Simulation summary

Ca2HoSbO6 (space group R3) / r2SCAN / O 2p orbital occupancy per atom: 5.1 / normalized first moment of the occupied O 2p projected density of states about the VBM: -1.49 eV